The O<sub>Sb</sub> defect in half-Heusler ZrRhSb was studied in HSE (remark: further charges may be stable), where its (-/0) CTL above the VBM equals 0.69 eV, its (-/0) CTL below the CBM equals 0.84 eV, its (2-/-) CTL above the VBM equals 0.95 eV, its (2-/-) CTL below the CBM equals 0.59 eV, its (3-/2-) CTL above the VBM equals 1.22 eV and its (3-/2-) CTL below the CBM equals 0.32 eV.
Within r²SCAN, Al2 Au3 Zr1 in P6<sub>3</sub>/mmc is found to have a width of the photon-energy range with hyperbolic dispersion of 0.00 eV and a mean ε2 over 800–2500 nm (interband only, no Drude term) of 43.
amorphous Hf<sub>0.75</sub>Zn<sub>0.25</sub>O<sub>1.75</sub> was studied in r2SCAN+rVV10 (remark: a learned potential made the glass), where its density ρ equals 8.869 g cm⁻³, its Young modulus equals 132 GPa, its mean cationic coordination number ⟨CN⟩ equals 5.84, its mean bond length ⟨d⟩ equals 2.079 Å and its per-atom formation energy equals -3.34 eV per atom.
Ba1 F8 Y2 in C2/m (at T = 300 K) was studied in r²SCAN, where its lattice thermal conductivity equals 2.8 W/m·K, its monoisotopic lattice thermal conductivity equals 2.8 W/m·K, its lattice thermal conductivity at a crystallite size of 100 nm equals 2.4 W/m·K, its lattice thermal diffusivity equals 1.1 mm²/s, its isochoric heat capacity per unit volume equals 2.59 MJ/(m³ K) and its heat-capacity-weighted anharmonic linewidth-to-frequency ratio in percent equals 3.5. When it is measured, the thermal conductivity is 3.5 W/(m K) (monoclinic, 300 K).
the Ca2 Cu1 Pd3 (02-21) surface in R-3m was studied in r2SCAN+rVV10, where its electron work function equals 3.5 eV.
Within r²SCAN, In2 Pt3 Sn1 Y3 in Amm2 is found to have an Y 4d PDOS at E<sub>F</sub> (states/eV/Y atom) of 0.62, a Pt 5d PDOS at E<sub>F</sub> (states/eV/Pt atom) of 0.16, an In 5s PDOS at E<sub>F</sub> (states/eV/In atom) of 0.020, an In 5p PDOS at E<sub>F</sub> (states/eV/In atom) of 0.50, a Sn 5s PDOS at E<sub>F</sub> (states/eV/Sn atom) of 0.017 and a Sn 5p PDOS at E<sub>F</sub> (states/eV/Sn atom) of 0.33.
Within r2SCAN+rVV10, As1 Cu1 O1 Sm1 in P4/nmm is found to have a shear modulus of elasticity of 42 GPa and a Young modulus of 110 GPa.
Within r²SCAN, Fe1 Mn1 Ni4 Pt2 in P-4m2 is found to have an electronic density of states near the Fermi level (within about 0.4 eV) of 0.787 states/eV per atom, a spin polarisation near the Fermi level of -59.25 % and a largest single-site spin moment (m<sub>max</sub>) of 3.771 Bohr magnetons.
ordered TiS<sub>0.5</sub>Se<sub>1.25</sub>Te<sub>0.25</sub> in P3m1 was studied in MS1 (remark: doubtful: it includes the strain energy of another functional's geometry), where its enthalpy of formation equals -1.2 eV per atom.
Within r2SCAN+rVV10, Bi2 K3 Pu1 Se6 in C2/m is found to have a mean Bader charge on potassium atoms of 0.80 e, a mean Bader charge on bismuth atoms of 1.20 e, a mean Bader charge on plutonium atoms of 1.74 e and a mean Bader charge on selenium atoms of -1.09 e.
Within r²SCAN, Pt5Al3 in Pbam is found to have a Pt 5d PDOS at E<sub>F</sub> (states/eV/Pt atom) of 0.26 and an Al 3p PDOS at E<sub>F</sub> (states/eV/Al atom) of 0.22.
Ag1 Cl6 K2 V1 in I4/m was studied in r2SCAN+U+rVV10, where its energy above the convex hull equals 4 meV atom⁻¹ and its density ρ equals 3.04 g cm⁻³.
Within r2SCAN+rVV10, C₆H₆NO₈PrS in P-1 is found to have an enthalpy of formation of -1.0 eV per atom.
Ga1 Ni4 Sc1 in F-43m was studied in r²SCAN, where its CIELAB lightness L* equals 77, its a* value equals 4, its b* value equals 1 and its chroma in the CIE L*a*b* colour space equals 4.
Ba1 Mo2 O14 P4 in C2/c was studied in r2SCAN+U, where its density ρ equals 4.03 g cm⁻³ and its energy above the lowest-energy combination of other phases equals -23 meV atom⁻¹.
Within r²SCAN, Pd4Sn3 in I4/mmm is found to have a mean Bader charge on palladium atoms of -0.45 e and a mean Bader charge on tin atoms of 0.60 e.
Within r²SCAN, HfIrPtZn in I-4m2 is found to have a Hf 5d PDOS at E<sub>F</sub> (states/eV/Hf atom) of 0.40, an Ir 5d PDOS at E<sub>F</sub> (states/eV/Ir atom) of 0.20, a Pt 5d PDOS at E<sub>F</sub> (states/eV/Pt atom) of 0.11 and a Zn 3d PDOS at E<sub>F</sub> (states/eV/Zn atom) of 0.009.
Within r²SCAN, ZnRh<sub>2</sub>O<sub>4</sub> spinel is found to have an enthalpy of formation of -1.2 eV per atom.
Within r²SCAN, Nd1 Ni1 Si2 in Cmcm is found to have an intensity reflection coefficient at 450 nm of 46 %, an intensity reflection coefficient at 550 nm of 48 %, an intensity reflection coefficient at 633 nm of 50 % and an intensity reflection coefficient at 650 nm of 50 %.
The Sb<sub>As</sub> defect in As2 Ba1 Hf1 O8 in P-3 (sublattice concentration 1/6) was studied in GGA-PBEsol, where its substitutional energy equals 1.0 eV.
Within r²SCAN, Al1 O1 Ti3 in Pm-3m is found to have an absorption cross section per particle volume (C<sub>abs</sub>/V) for a small sphere immersed in water, 400 to 700 nm of 13 μm²/μm³ and an absorption cross section per particle volume (C<sub>abs</sub>/V) for a small sphere immersed in water, 700 to 1350 nm of 5.4 μm²/μm³.
Within r²SCAN, Dy2 O2 S1 in P-3m1 is found to have a conduction-band Fröhlich electron–phonon coupling constant of 1.66, an electron-polaron binding energy E<sub>b</sub> of 98 meV, an electron polaron effective mass of 0.89 m₀, a hole Fröhlich parameter α<sub>h</sub> of 2.34 and an E<sub>b</sub> (hole polaron) of 140 meV.
Within r²SCAN, Ni9Zn2Ga in P4/mmm is found to have a K<sub>0</sub> of 196 GPa.
Au2 Hf1 Pd2 in C2/m was studied in r²SCAN, where its stiffness matrix element C<sub>11</sub> equals 242 GPa, its stiffness matrix element C<sub>12</sub> equals 155 GPa, its stiffness matrix element C<sub>13</sub> equals 124 GPa, its stiffness matrix element C<sub>22</sub> equals 233 GPa, its stiffness matrix element C<sub>23</sub> equals 157 GPa and its stiffness matrix element C<sub>33</sub> equals 237 GPa.